Simulation summary

r2SCAN gives orthorhombic lithium hexaboride (Cmmm, No. 65) a total spin moment per formula unit of 0.00 μB.
r2SCAN predicts that IrCuGe2 (Pmc21) has a total magnetic moment of 0.00 μB/formula unit.
r2SCAN predicts that La3Mg3Ni2Al (P-62m) has a net magnetic moment of 0.00 μB per formula unit.
r2SCAN+U+rVV10 gives trigonal Mn₂SnCl₆ (P3̄1m, No. 162) a magnetic moment of 0.00 μB/formula unit.
LDA predicts that Mn2ZnCoGe2 (P-6m2) (remark: another spin order may be lower) has a total magnetic moment of 5.05 μB/formula unit.
B3LYP predicts that cubic CeIr₂ (Fd3̄m, No. 227) has a magnetic moment per formula unit of 0.94 μB.
RPBE gives Sb2RuAlO6 (C2/m) (remark: another spin order may be lower) a magnetic moment per formula unit of 0.76 μB.
r2SCAN predicts that Fe3Co5 (Fmmm) has a total magnetic moment per formula unit of 18.12 μB.
PBE+U predicts that orthorhombic CuNiF₄ (Cmmm, No. 65) (remark: other calculations of this phase find no net moment) has a magnetic moment per formula unit of 3.0 μB.
r2SCAN+rVV10 gives Ca2Tl9N (P-3m1) a net magnetic moment of 0.00 μB per formula unit.
r2SCAN gives orthorhombic NaMgP (Pnma, No. 62) a total magnetic moment of 0.00 μB per formula unit.
r2SCAN+rVV10 gives tetragonal Hg₁₈GeS₂₀ (P4̄2m, No. 111) a net moment of 0.00 μB/formula unit.
HSE06 predicts that monoclinic YFeF₆ (C2/m, No. 12) (remark: other calculations of this phase find no net moment) has a total magnetic moment per formula unit of 5.00 μB.
r2SCAN predicts that monoclinic Ag₂Mn₃S₆ (C2/m, No. 12) has a total spin moment per formula unit of 11.0 μB.
optB88-vdW predicts that L12-ordered Fe₃Pt has a total magnetic moment per formula unit of 8.36 μB.
r2SCAN gives monoclinic GeRu₂O₅ (C2/c, No. 15) a net magnetic moment of 2.0 μB per formula unit.
r2SCAN predicts that B2 NiMn (Pm3̄m, No. 221) has a magnetic moment of 4.74 μB per formula unit.
r2SCAN predicts that rhombohedral Ca₂Mg₃Rh (R3̄m, No. 166) has a magnetic moment of 1.06 μB per formula unit.
r2SCAN+rVV10 predicts that In4Sn (P3m1) has a magnetic moment per formula unit of 0.00 μB.
r2SCAN+rVV10 gives cubic SrSiN₂ (Fd3̄m, No. 227) a total magnetic moment of 0.00 μB/formula unit.
LDA predicts that monoclinic NaLiScMnSe₄ (P2/m, No. 10) (remark: another spin order may be lower) has a net magnetic moment of 4.00 μB per formula unit.
r2SCAN+rVV10 predicts that Pb6C24ClF11 (P1) has a magnetic moment of 0.00 μB per formula unit.
r2SCAN+rVV10 predicts that La4GaNTe (Cmcm) has a net magnetic moment of 0.58 μB/formula unit.
r2SCAN gives tetragonal CoCu₃Al₄ (P4/mmm, No. 123) (remark: other calculations of this phase find no net moment) a total magnetic moment of 0.69 μB/formula unit.